- Sr2CoWO6 (space group P-1), neutral Co vacancy, Co-rich: r²SCAN+U net moment change 5 Bohr magnetons
- Mn2PuSe4 (space group Cmcm): r²SCAN net magnetization 2.00 μ_B/atom
- ordered Hf0.5Zr0.5O2 (space group P21), holes in the valence band: r²SCAN + SOC Seebeck coefficient S at T = 300 K and doping concentration 1e+18 cm⁻³ 631 μV/K, Seebeck coefficient S at T = 300 K and doping concentration 1e+19 cm⁻³ 434 μV/K, Seebeck coefficient S at T = 300 K and doping concentration 1e+20 cm⁻³ 247 μV/K, Seebeck coefficient S at T = 300 K and doping concentration 1e+21 cm⁻³ 118 μV/K
- HfZrTiRuN4 (space group P2/m), +3% (001) biaxial strain: LDA DOS within ~0.2 eV of EF 0.747 states/eV per atom
- Mg6InSn5 (space group Immm): r²SCAN (remark: metallic, and in good metals electrons carry most of the heat) B/G ratio 3.76, P-wave velocity VP 3.67 km/s, transverse acoustic velocity 1.63 km/s, average elastic wave velocity vm 1.83 km/s, Debye temperature 191 K, glass limit of κ_lat 0.47 W/m·K
- YPt2 (space group Fd-3m): r²SCAN electric field gradient Vzz at Y 0.00 ×10²¹ V/m²
- cadmium metastannate (space group P21/m): WC me* 0.20 m₀
- ordered Hg0.4Cd0.6Se0.2S0.8 (space group I-4m2): r²SCAN r2SCAN λep at a hole doping of 0.1 h⁺/atom 0.20, r2SCAN ωln for hole doping of 0.1 per atom 6.3 meV, anisotropic Tc at a doping of 0.1 holes per atom (r2SCAN) 0.0 K, SC transition temperature (r2SCAN, hole-doped, 0.1 h⁺/atom) 0.0 K
- Cs2NaZnF6 (space group Fm-3m), -0.5% biaxial strain in the (111) plane: r²SCAN atomic volume 16.4 Å³ per atom
- Ti4N5(101) surface (space group I4/m), outermost layer N, subsurface Ti, N and Ti: r²SCAN directionally averaged tensile surface stress -2.5 N/m
- alpha-PbO2-type germanium oxide, substitutional Ga on the Ge site: r²SCAN with HSE06 band edges (remark: further charges may be stable) ε(0/-) − Ev 1.21 eV, Ec − ε(0/-) 2.77 eV
- ordered Mg0.75Hg0.25S (space group Pmn21), vacancy on the S sublattice, 4b (0.24 0.34 0.13), allowed μi giving the lowest defect E_form: r²SCAN with HSE06 band edges (remark: further charges may be stable) charge-state +2 formation energy (EF at the VB maximum) -0.87 eV, charge-state +1 formation energy (EF at the VB maximum) 1.18 eV, charge-state 0 formation energy (EF at the VB maximum) 2.35 eV
- Ca2Fe3B5 (space group C2): r²SCAN n(Fe 3d) per atom summed over filled states 6.9, occupied Fe 3d band center relative to the Fermi level -2.36 eV, n(B 2p) per atom summed over filled states 2.7, occupied B 2p band center relative to the Fermi level -3.85 eV
- FeP2TeO8 (space group P-1): r²SCAN+U shifted to the HSE06 gap refractive index for 589 nm light polarised at an angle of 40° to the b-axis 1.73, refractive index for 589 nm light polarised at an angle of 50° to the b-axis 1.84, principal index of refraction at λ = 589 nm with vibration direction 32° from c 1.85
- Cu2BeGeTe4 (space group I-4): GW (G0W0 from HSE06) quasiparticle residue at the top of the valence band 0.77, Z_CBM 0.78
- Co5Ni3Si4 (space group Pm), substitutional Ge on the Si site (site 4 of 4), on 1 of 8 sublattice sites: r²SCAN+rVV10 (remark: doubtful: it includes the strain energy of another functional's geometry) substitution energy E_sub 0.99 eV
- Cs3NiH5 (space group P4/mbm): r²SCAN mean atoms-in-molecules (AIM) charge on Cs 0.78 e, mean atoms-in-molecules (AIM) charge on Ni 0.21 e, mean atoms-in-molecules (AIM) charge on H -0.51 e
- HfNb(PO4)3 (space group R3c), conduction electrons: HSE06 + SOC maximum PF/τ at 300 K 12 ×10¹⁰ W/(m K² s), maximum PF/τ at 600 K 11 ×10¹⁰ W/(m K² s), maximum PF/τ at 900 K 9.1 ×10¹⁰ W/(m K² s)
- IrOs2O6 (space group P42/mnm): PBEsol atomic volume 10.5 Å³ per atom
- Na8SnSb4 (space group Fd-3m): r²SCAN+rVV10 elastic stiffness constant C11 30.5 GPa, elastic stiffness constant C12 17.2 GPa, elastic stiffness constant C44 13.8 GPa
- GaV3O9 (space group C2/c), holes in the valence band: r²SCAN + SOC (remark: The holes are so heavy that they may hop rather than move in bands, which the calculation assumes) Seebeck coefficient S at T = 900 K and doping concentration 1e+18 cm⁻³ 818 μV/K, Seebeck coefficient S at T = 900 K and doping concentration 1e+19 cm⁻³ 620 μV/K, Seebeck coefficient S at T = 900 K and doping concentration 1e+20 cm⁻³ 421 μV/K, Seebeck coefficient S at T = 900 K and doping concentration 1e+21 cm⁻³ 222 μV/K
- Ta3Rh2Ir (space group P4/mmm): r²SCAN wavelength at the reflectance minimum 720 nm, dip reflectance 45 %
- amorphous Se0.53Te0.25Ge0.22: r²SCAN+rVV10 (remark: a learned potential made the glass; its conductivities tend to be high) amorphous limit of thermal conductivity (Cahill–Pohl) at 300 K 0.24 W/m·K, high-temperature minimum thermal conductivity (Cahill model) 0.24 W/m·K, longitudinal sound velocity 2.12 km/s, shear wave velocity 1.16 km/s
- ScIn (space group P4/mmm): r²SCAN modulus of rigidity (G) 40 GPa, modulus of elasticity in tension 100 GPa